Calculated properties

## Mg4SSe2Te [R3m]
r²SCAN results
unit cell volume (hexagonal axes): 647.1 Å³
number of formula units Z: 3
volume per atom: 26.96 Å³